Calculated properties

CsYVBr6 (space group P312) | r2SCAN+U+rVV10 | net magnetic moment μ 0.33 μ_B/atom
cubic quadruple perovskite SrMn7O12 | r2SCAN | net magnetic moment μ 1.35 μ_B/atom
Ca4RuO6 (space group R-3c) | r2SCAN | net magnetic moment μ 0.00 μ_B/atom
AuBiAs (space group P2_13) | r2SCAN | net magnetic moment μ 0.00 μ_B/atom
UFe2Si2 (space group I4/mmm), +2.25% biaxial strain in the (001) plane | r2SCAN (remark: doubtful) | net magnetic moment μ 0.40 μ_B/atom
(101)-oriented PrZnSbO surface (space group P4/nmm), 7.5 Å film | PBEsol | net magnetic moment μ 0.52 μ_B/atom
CrAu5 (space group C2/m) | HISS (remark: not the ground state) | net magnetic moment μ 0.77 μ_B/atom
BiMnPtO6 (space group P4_2nm) | r2SCAN | net magnetic moment μ 0.00 μ_B/atom
InTa4Te8 (space group R3m) | r2SCAN (remark: the magnetic order is undecided) | net magnetic moment μ 0.08 μ_B/atom
LiFe2Cl6 (space group C2) | r2SCAN+U+rVV10 | net magnetic moment μ 0.00 μ_B/atom
BaGdCuSe2S (space group Cmcm) | r2SCAN+rVV10 | net magnetic moment μ 0.00 μ_B/atom
Ta7CrFe8Sb8 (space group F-43m) | r2SCAN | net magnetic moment μ 0.04 μ_B/atom
Hf2CoRu5B2 (space group P4/mbm) | r2SCAN | net magnetic moment μ 0.31 μ_B/atom
ThCo2 (space group P6/mmm) | r2SCAN+rVV10 | net magnetic moment μ 0.00 μ_B/atom
MnSn (space group P6/mmm) | r2SCAN | net magnetic moment μ 0.00 μ_B/atom
LaTaO4 (space group Cmc2_1) | HSE06 | net magnetic moment μ 0.00 μ_B/atom
trirutile-type LiFe2F6 | r2SCAN+U | net magnetic moment μ 0.00 μ_B/atom
wolframite-type MgMoO4 (space group P2/c) | r2SCANh | net magnetic moment μ 0.00 μ_B/atom
MoSi3 (space group P-1) | r2SCAN | net magnetic moment μ 0.00 μ_B/atom
FeCo6Si3 (space group P21/m) | r2SCAN | net magnetic moment μ 1.01 μ_B/atom
CuGeAsSe (space group Pmn2_1) | r2SCAN | net magnetic moment μ 0.00 μ_B/atom
SrPd3O4 (space group Pm-3n) | r2SCAN | net magnetic moment μ 0.00 μ_B/atom
La12Si6Bi (space group Im-3) | r2SCAN | net magnetic moment μ 0.15 μ_B/atom
Zn7AlSn8As16 (space group I-4) | HSEsol | net magnetic moment μ 0.00 μ_B/atom
δ-Pd2Al3 (space group P-3m1) | r2SCAN | net magnetic moment μ 0.00 μ_B/atom
NH4C4H4(CH2O2N) (space group P-1) | r2SCAN+rVV10 | net magnetic moment μ 0.00 μ_B/atom
Cu2CrTi3(PO4)6 (space group R3) | r2SCAN+U | net magnetic moment μ 0.06 μ_B/atom
SrCoRhP2 (space group I-4m2) | r2SCAN | net magnetic moment μ 0.00 μ_B/atom
C20H18CoN6O10 (space group P-1) | r2SCAN+rVV10 | net magnetic moment μ 0.05 μ_B/atom
CoNiGe, (10-10) slab, about 11 Å thick (on the ordered crystal's own axes) | BEEF-vdW (remark: doubtful) | net magnetic moment μ 0.17 μ_B/atom
GdFeGeO5 (space group Pbam) | r2SCAN+U | net magnetic moment μ 0.00 μ_B/atom
Nb2Cr3Si3 (space group Amm2) | r2SCAN | net magnetic moment μ 0.00 μ_B/atom